{"compound": "calcite-type GaBO₃", "space_group": "R-3c", "method": "HSE", "computed band gap [eV]": 6.26}
{"compound": "Cs2SnI5Cl", "space_group": "I4mm", "method": "r²SCAN+rVV10", "mean Bader charge (Cs) [e]": 0.85, "mean Bader charge (Sn) [e]": 1.47, "mean Bader charge (I) [e]": -0.50, "mean Bader charge (Cl) [e]": -0.66}
{"compound": "VRu2Pd", "space_group": "P4/mmm", "method": "r²SCAN", "colour CIELAB (L*)": 88, "colour CIELAB (a*)": -1, "colour CIELAB (b*)": 0.00, "colour CIELAB (C*)": 1}
{"compound": "Ru₅Zr₂B₂P", "space_group": "P4/mbm", "method": "r²SCAN", "computed band gap [eV]": 0.00}
{"compound": "Pu₂SOBr₂", "space_group": "P-4m2", "method": "r²SCAN", "remark": "doubtful", "density of states within about 0.2 eV of the Fermi level [states/eV per atom]": 1.273, "spin polarisation near the Fermi level [%]": 100}
{"compound": "Ti2Pd2GeSi", "space_group": "R3m", "system": "-1.2% biaxial strain in the (0001) plane", "method": "PET-OMat-S (machine-learned potential)", "volume [Å³ per atom]": 17.0}
{"compound": "Al–Sc–Hf–O glass (16.3 at.% Al, 11 at.% Sc, 10.6 at.% Hf and 62.1 at.% O)", "method": "r²SCAN+rVV10", "remark": "a learned potential made the glass", "density [g/cm³]": 5.442, "Young's modulus [GPa]": 142.428, "mean coordination of the cations": 5.472, "mean bond length [Å]": 1.998, "formation energy [eV/atom]": -3.535}
{"compound": "InCoSr₂O₅", "space_group": "Cmc2₁", "method": "HSE", "computed least direct gap [eV]": 3.35}
{"compound": "ScAuBa₂O₄", "space_group": "P4/mmm", "system": "T = 300 K", "method": "r²SCAN", "lattice thermal conductivity [W/(m K)]": 3.5, "isotopically pure lattice thermal conductivity [W/(m K)]": 3.5, "lattice thermal conductivity in 100 nm grains [W/(m K)]": 2.8, "lattice thermal diffusivity [mm²/s]": 1.8, "isochoric heat capacity [MJ/(m³ K)]": 2.00, "heat capacity weighted anharmonic linewidth percent of frequency": 4.1}
{"compound": "Tm₅RbTeS₇", "space_group": "Cm", "method": "r²SCAN+rVV10", "remark": "4f moments left out", "net moment [μB per atom]": 0.00}
{"compound": "PtIrFeCr", "space_group": "Pmm2", "system": "2/2 SL", "method": "PBEsol+DMFT", "remark": "not the ground state", "largest lasting moment of a d shell in the paramagnet [μB]": 3.608, "largest instantaneous moment of a d shell [μB]": 3.830}
{"compound": "Al₂Ca₃As₄", "space_group": "C2/c", "method": "HSE", "net moment [μB per atom]": 0.00}
{"compound": "TiUBaO₆", "space_group": "P2₁/c", "method": "r²SCAN shifted to the HSE06 gap+SOC", "refractive index at 589 nm (along b)": 2.00, "refractive index at 589 nm (at 25° from c)": 2.03, "refractive index at 589 nm (at 11° from a)": 2.09}
{"compound": "In2Ga3Sb5", "space_group": "F222", "method": "HSE", "computed widest gap near the Fermi level [eV]": 0.413, "computed gap between filled and empty levels [eV]": 0.413, "expt.": "Ga0.6In0.4Sb (alloy, F-43m): band gap 0.4 eV (polycrystal, 300 K, electrical and optical)"}
{"compound": "ZrCrMn", "space_group": "Imma", "method": "r²SCAN", "field gradient Vzz (Zr) [×10²¹ V/m²]": 0.21, "field gradient's asymmetry (Zr)": 0.53, "quadrupole coupling size (Zr) [MHz]": 0.880, "highest NQR line (Zr) [MHz]": 0.252, "field gradient Vzz (Cr) [×10²¹ V/m²]": -1.58, "field gradient's asymmetry (Cr)": 0.12}
{"compound": "Sn3MgO4", "space_group": "Amm2", "method": "LDA", "volume [Å³ per atom]": 16.9}
{"compound": "WPbS₂Se₂", "space_group": "P-3m1", "system": "at the lattice parameters of SnWS₂Se₂", "method": "rev-vdW-DF2", "density of states within about 0.2 eV of the Fermi level [states/eV per atom]": 0.393}
{"compound": "Sc2Mg2Cu2AgZn", "space_group": "P-4m2", "method": "r²SCAN", "reflectance (450 nm) [%]": 38, "reflectance (550 nm) [%]": 45, "reflectance (633 nm) [%]": 57, "reflectance (650 nm) [%]": 61}
{"compound": "AgCaSi₃", "space_group": "I4mm", "method": "SevenNet-0 (machine-learned potential)", "remark": "doubtful: it relaxed to a cell whose proportions differ from the given one's by over 8%", "energy of formation [eV per atom]": -0.15}
{"compound": "V₂MgO₄", "space_group": "Pbcm", "method": "r²SCAN+U shifted to the HSE06 gap", "refractive index at long wavelengths": 2.20, "electronic permittivity": 4.82, "refractive index at 589 nm": 2.32, "birefringence at long wavelengths": 0.030, "birefringence at 589 nm": 0.042, "onset of direct absorption at 1 per μm [eV]": 2.80}
{"compound": "Al₄Cr₂Hf", "space_group": "I4/mmm", "method": "r²SCAN", "largest spin moment within a sphere [μB]": 2.75}
{"compound": "In4SnSe7", "space_group": "Pmn21", "method": "r²SCAN+rVV10", "distance to the next valence band [eV]": 0.00}
{"compound": "ZnMgO₂", "space_group": "R-3m", "system": "p-type carriers", "method": "r²SCAN+SOC", "highest power factor over relaxation time (300 K) [×10¹⁰ W/(m K² s)]": 47, "highest power factor over relaxation time (600 K) [×10¹⁰ W/(m K² s)]": 110, "highest power factor over relaxation time (900 K) [×10¹⁰ W/(m K² s)]": 140}
{"compound": "ScAl₃ (100) (Pm-3m)/Mg₃Sb₂ (10-11) (P-3m1) interface", "method": "r²SCAN+rVV10", "shortest distance across [Å]": 2.66, "interface dipole [eV]": 0.69}